DFT results

Q: What does HSE give for HfIrPtAu intermetallic [Pmmm, orthorhombic]?
A: The Debye temperature (elastic) is 313.7 K.

Task: estimate the GGA-PBEsol result for Sc2H2O2SeS [Pm].
Answer: Debye temperature (elastic) 345.1 K

Q: What does N12 give for AuAlI<sub>4</sub> (gold aluminum iodide) [I-4, tetragonal]?
A: The Debye temperature (elastic) is 76.43 K.

Q: What does r²SCAN give for KNa<sub>2</sub>AuSe<sub>2</sub> (potassium sodium gold selenide) [Pnnm, orthorhombic]?
A: The Debye temperature (elastic) is 169.1 K.

Q: What does HSE give for LaAgPt2Tl2 [Cccm]?
A: The Debye temperature (elastic) is 188.5 K.

Task: estimate the GGA-PBEsol result for ordered Rb<sub>0.5</sub>Li<sub>0.5</sub>F [Cmcm, orthorhombic].
Answer: Debye temperature (elastic) 321.6 K

Q: What does MACE-MPA-0 (machine-learned potential) give for InGa2Al2P5 [Cm]?
A: The Debye temperature (elastic) is 403.9 K.

Q: What does GGA-PBEsol give for CsRbIn<sub>2</sub>Cl<sub>6</sub> (cesium rubidium indium chloride) [Cm, monoclinic]?
A: The Debye temperature (elastic) is 112.6 K.

Task: estimate the r²SCAN result for MnSi2 [P4/mmm].
Answer: Debye temperature (elastic) 673.7 K

Q: What does SevenNet-0 (machine-learned potential) give for Nb<sub>2</sub>CoIrPb<sub>2</sub> intermetallic [P-4m2, tetragonal]?
A: The Debye temperature (elastic) is 160.5 K.

Task: estimate the GGA-PBEsol result for CsSbS<sub>2</sub> [R3m, rhombohedral].
Answer: Debye temperature (elastic) 236.1 K

Q: What does r²SCAN give for Rh2Pt7 [Fmmm]?
A: The Debye temperature (elastic) is 270.4 K.

Q: What does GGA-PBEsol give for ZnAl2SnAs4 [I-42m]?
A: The Debye temperature (elastic) is 318.5 K.

Q: What does PET-OMAD-S (machine-learned potential) give for ordered Sn<sub>0.125</sub>Si<sub>0.875</sub> [Cmm2, orthorhombic]?
A: The Debye temperature (elastic) is 400.6 K.

Task: estimate the MACE-MPA-0 (machine-learned potential) result for HgScAu intermetallic [Cmcm, orthorhombic].
Answer: Debye temperature (elastic) 191.5 K

Q: What does GGA-PBEsol give for Zn<sub>2</sub>ZrTiN<sub>4</sub> (zinc zirconium titanium nitride) [P2/m, monoclinic]?
A: The Debye temperature (elastic) is 470.1 K.

Task: estimate the PET-OMat-S (machine-learned potential) result for NbAs2 [C2/m] (started as C2).
Answer: Debye temperature (elastic) 387.6 K

Task: estimate the GGA-PBEsol result for ZrCuPdAl [F-43m].
Answer: Debye temperature (elastic) 291.8 K

Q: What does GGA-PBEsol give for Hf<sub>4</sub>Pt<sub>3</sub>Co intermetallic [Pm, monoclinic]?
A: The Debye temperature (elastic) is 231.4 K.

Q: What does r²SCAN give for SrNi<sub>3</sub>B (strontium nickel boride) [Imma, orthorhombic]?
A: The Debye temperature (elastic) is 387.3 K.

Task: estimate the GGA-PBEsol result for Al2BP3 [I-4m2].
Answer: Debye temperature (elastic) 615.3 K

Task: estimate the GGA-PBEsol result for W<sub>3</sub>V intermetallic [Cmcm, orthorhombic].
Answer: Debye temperature (elastic) 373.8 K